Task: estimate the BLYP result for SrB₂PbO₆ [R-3].
Answer: cell volume (hexagonal axes, 30 atoms) 412.5 Å³

Q: What does r2SCAN give for Li₂LaCd [Fm-3m]?
A: The cell volume is 373.4 Å³ and the number of atoms in the cell is 16.

Task: estimate the PBEsol+D3 result for gallium(III) antimonide (GaSb).
Answer: cell volume 228.2 Å³ and number of atoms in the cell 8

Q: What does MACE-MPA-0 (machine-learned potential) give for K₈Au₄P₂BiSb [Imm2]?
A: The cell volume is 1049 Å³ and the number of atoms in the cell is 32.

Task: estimate the PBEsol result for HfSnSi₂O₈ [Pm].
Answer: cell volume 120.2 Å³, number of formula units Z 1 and volume per atom 10.02 Å³

Q: What does vdW-DF-cx give for ScSbSe [P4/nmm]?
A: The cell volume (Z = 2) is 140.2 Å³.

Q: What does LDA give for CdSnO₂ [P4mm]?
A: The cell volume (4 atoms) is 64.91 Å³.

Q: What does MACE-MPA-0 (machine-learned potential) give for Ga₂AlBN₄ [Pm]?
A: The cell volume (Z = 1) is 78.38 Å³ and the volume per atom is 9.797 Å³.

Task: estimate the PBE result for In₅GaAs₆ [Cm].
Answer: cell volume 687.3 Å³ and number of formula units Z 2

Q: What does PBE give for ordered Zr₀.₅Ti₀.₅S₂ [P-4m2]?
A: The cell volume (6 atoms) is 118.2 Å³.

Task: estimate the PET-OMAD-S (machine-learned potential) result for vanadium hemicarbide (V₂C) [R-3m].
Answer: cell volume (hexagonal axes, Z = 3) 96.38 Å³

Q: What does r2SCAN give for ordered In₀.₅Al₀.₅N [P3m1]?
A: The cell volume is 51.75 Å³ and the number of atoms in the cell is 4.